Calculated properties

compound, symmetry, system, method, bulk resistivity at room temperature [μΩ cm]
cubic MgZnGa, F-43m, -, GGA-PBEsol, 7
ullmannite-type PdSbS, P213, -, PBEsol + SOC, 53
tetragonal LaSiAl3, I4mm, on the lattice of LaGaAl3, GGA-PBEsol, 28
tetragonal BaMnCuAs2, I-4m2, -, GGA-PBEsol, 44
rhombohedral Ca3Ni7Zn2, R-3m, -, r2SCAN meta-GGA, 35
trigonal IrRh2, P-3m1, -, GGA-PBEsol, 5
orthorhombic NbMo2, Cmmm, on the lattice of WMo2, GGA-PBEsol, 4
trigonal BaSi2, P-3m1, -, r2SCAN meta-GGA, 32
hexagonal NbNiSi, P63mc, -, GGA-PBEsol, 83
tetragonal V2Co, I4/mcm, -, GGA-PBEsol, 70
trigonal La2ZrN3, P-3m1, -, r2SCAN meta-GGA, 25
HfNi4As2, P42/mnm, -, r2SCAN meta-GGA, 48